First-principles data

Calculations on Be2Si2P3As (P1) (ordering with P1 symmetry, 58% of pairs unlike) with MN15 (remark: doubtful: it includes the strain energy of another functional's geometry) yield an energy per atom referenced to the C2 atomic arrangement of 43.34 meV per atom.